Computed values

Formula; Space group; System; Method; Result; experimental value
C2F4; P2_1/c; -; G0W0+BSE; "exciton binding energy (lowest direct state) 4.013 eV; E_opt (first bright exciton) 6.540 eV; refractive index at λ = 589 nm from the Bethe–Salpeter equation 1.429"; -
SeO2; P212121; at 3 GPa; HSE06+BSE; "exciton binding energy (lowest direct state) 0.819 eV; E_opt (first bright exciton) 4.276 eV; refractive index at λ = 589 nm from the Bethe–Salpeter equation 2.279"; SeO2 (P42/mbc) at ambient pressure: refractive index 1.76 (at 589 nm)
GaAgCl3Br; P1; -2% axial strain in the [100] direction; HSE06+BSE; "exciton binding energy (lowest direct state) 1.203 eV; E_opt (first bright exciton) 3.511 eV; refractive index at λ = 589 nm from the Bethe–Salpeter equation 1.868"; -
Rb3SO4F; P-43m; -; HSE06+BSE; "exciton binding energy (lowest direct state) 1.532 eV; refractive index at λ = 589 nm from the Bethe–Salpeter equation 1.532"; -
ScZrTaO6; P42nm; -; HSE06+BSE; "exciton binding energy (lowest direct state) 0.477 eV; refractive index at λ = 589 nm from the Bethe–Salpeter equation 2.280"; -
HfK2TeO6; Fm-3m; -1.2% axial strain in the [001] direction; HSE06+BSE; "exciton binding energy (lowest direct state) 0.634 eV; refractive index at λ = 589 nm from the Bethe–Salpeter equation 2.019"; -
16H polytype of CdI2; P6_3mc; nanosheet, 2-layer; HSE06+BSE; "exciton binding energy (lowest direct state) 0.780 eV; E_opt (first bright exciton) 3.164 eV"; -
TlCs3F4; R3m; -; HSE06+BSE; "exciton binding energy (lowest direct state) 1.614 eV; E_opt (first bright exciton) 4.226 eV; refractive index at λ = 589 nm from the Bethe–Salpeter equation 1.788"; -
AlSeF; C2/m; -; HSE06+BSE; "exciton binding energy (lowest direct state) 0.796 eV; refractive index at λ = 589 nm from the Bethe–Salpeter equation 2.172"; -
NbScO4; C2/m; -; HSE06+BSE; "exciton binding energy (lowest direct state) 0.768 eV; E_opt (first bright exciton) 4.640 eV; refractive index at λ = 589 nm from the Bethe–Salpeter equation 2.168"; -
ordered Hf0.5Ti0.5GeO4; I-4; (001) biaxial strain, ε = +1.6%; HSE06+BSE; "exciton binding energy (lowest direct state) 0.802 eV; E_opt (first bright exciton) 3.329 eV; optical reflectivity at a wavelength of 589 nm 15.66 %; refractive index at a wavelength of 589 nm 2.310"; -
Cd2RbBO3Cl2; R32; -; G0W0+BSE; "exciton binding energy (lowest direct state) 1.161 eV; E_opt (first bright exciton) 4.457 eV; refractive index at λ = 589 nm from the Bethe–Salpeter equation 1.648"; -
ZnBaF4; Cmcm; -; HSE06+BSE; "exciton binding energy (lowest direct state) 1.162 eV; refractive index at λ = 589 nm from the Bethe–Salpeter equation 1.593"; ZnBaF4 (Cmc21): refractive index 1.507 (at 1060 nm, middle principal value)
ordered Mo0.5W0.5O2Cl2; Pm; -; HSE06+BSE; "exciton binding energy (lowest direct state) 1.348 eV; E_opt (first bright exciton) 2.476 eV"; -
ordered Y2Si1.5Ge0.5O7; Pm; -; HSE06+BSE; "exciton binding energy (lowest direct state) 1.140 eV; E_opt (first bright exciton) 5.602 eV; refractive index at λ = 589 nm from the Bethe–Salpeter equation 1.804"; -
CsCl-type NH4Cl; P-43m; -; HSE06+BSE; "exciton binding energy (lowest direct state) 0.765 eV; E_opt (first bright exciton) 5.780 eV; refractive index at λ = 589 nm from the Bethe–Salpeter equation 1.772"; NH4Cl (α): refractive index 1.6326 (at 686 nm)